Calculated properties

Formula	Symmetry	Functional	Result
YRhNiB2C	I-4m2	PBEsol	cell volume 135.2 Å³; number of formula units Z 2
I2O6Sr	Fdd2	r2SCAN+rVV10	cell volume (72 atoms) 1204 Å³